Computed values

crystal & space group & case & method & result \\
\hline
Ni$_{4}$Sb & I4/m & u: 7.7, double counting: fixed, bands: pbesol, kelvin: 600 & PBEsol+DMFT at 600 K with U = 7.7 eV, no U on the anions and a fixed double counting & magnetic ions' share of the states at the poorer edge of the gap by DMFT, taken as 0 if there is no gap or a wide band sets it 0.00 % \\
BaFeHHfN2PSr & P4/nmm, #129 & double counting: fixed, bands: r2scan, kelvin: 600 & r2SCAN+DMFT at 600 K with a fixed double counting & magnetic ions' share of the states at the poorer edge of the gap by DMFT, taken as 0 if there is no gap or a wide band sets it 0.00 % \\
PdTi$_{2}$C & P6$_{3}$/mmc & - & PBEsol+DMFT at 600 K with a fixed double counting & magnetic ions' share of the states at the poorer edge of the gap by DMFT, taken as 0 if there is no gap or a wide band sets it 0.00 % \\
hexagonal Co$_{2}$Ge & - & double counting: fixed, bands: pbesol, kelvin: 600 & PBEsol+DMFT at 600 K with a fixed double counting & magnetic ions' share of the states at the poorer edge of the gap by DMFT, taken as 0 if there is no gap or a wide band sets it 0.00 %; mean lasting moment of the Co atoms by DMFT 0.37 μB \\
Co$_{8}$Mn$_{3}$Si$_{5}$ & Pm$\bar{3}$m & - & r2SCAN+DMFT at 600 K with a fixed double counting & magnetic ions' share of the states at the poorer edge of the gap by DMFT, taken as 0 if there is no gap or a wide band sets it 0.00 %; mean lasting moment of the Mn atoms by DMFT 3.27 μB \\
beta-Mn-type Al$_{2}$Mo$_{3}$C & - & - & r2SCAN+DMFT at 600 K with a fixed double counting & magnetic ions' share of the states at the poorer edge of the gap by DMFT, taken as 0 if there is no gap or a wide band sets it 0.00 % \\
Co7Rh & Fm-3m & double counting: fixed, bands: pbesol, kelvin: 600 & PBEsol+DMFT at 600 K with a fixed double counting & magnetic ions' share of the states at the poorer edge of the gap by DMFT, taken as 0 if there is no gap or a wide band sets it 0.00 % \\
Pd$_{5}$Ni$_{3}$Te & Amm2 & u: 7.0, double counting: fixed, bands: r2scan, kelvin: 600 & r2SCAN+DMFT at 600 K with U = 7 eV and a fixed double counting & magnetic ions' share of the states at the poorer edge of the gap by DMFT, taken as 0 if there is no gap or a wide band sets it 0.00 % \\
VMn4B3 & I4/mcm & double counting: fixed, bands: r2scan, kelvin: 600 & r2SCAN+DMFT at 600 K with a fixed double counting & magnetic ions' share of the states at the poorer edge of the gap by DMFT, taken as 0 if there is no gap or a wide band sets it 0.00 % \\
RuLa$_{2}$N$_{3}$ & Immm & double counting: fixed, bands: r2scan, kelvin: 600 & r2SCAN+DMFT at 600 K with a fixed double counting & magnetic ions' share of the states at the poorer edge of the gap by DMFT, taken as 0 if there is no gap or a wide band sets it 0.00 % \\
Mo$_{6}$V$_{3}$Mg$_{2}$N$_{12}$ & P$\bar{3}$1m & double counting: fixed, bands: r2scan, kelvin: 600 & r2SCAN+DMFT at 600 K with a fixed double counting & magnetic ions' share of the states at the poorer edge of the gap by DMFT, taken as 0 if there is no gap or a wide band sets it 0.00 % \\
HfNbMn4 & R3m & double counting: fixed, bands: r2scan, kelvin: 600 & r2SCAN+DMFT at 600 K with a fixed double counting & magnetic ions' share of the states at the poorer edge of the gap by DMFT, taken as 0 if there is no gap or a wide band sets it 0.00 % \\